| Crystal | Symmetry | System | Method | Lowest optical phonon frequency at Γ (imaginary shown as negative) [1/cm] |
|---|---|---|---|---|
| tetragonal Hf1 Te1 | I41md | sheared by +2.25% between the [110] and [001] axes | GGA-PBEsol | 95.19 |